First-principles data

* chalcopyrite copper aluminum disulfide: AFQMC on cohesion (against r2SCAN+rVV10) ΔE_coh (AFQMC − DFT) -0.14 eV atom⁻¹
* SrPbSe2O8 (I-4): AFQMC on cohesion (against r2SCAN) ΔE_coh (AFQMC − DFT) 0.04 eV atom⁻¹
* BeGeAsP (Cc): AFQMC on cohesion (against r2SCAN) ΔE_coh (AFQMC − DFT) 0.04 eV atom⁻¹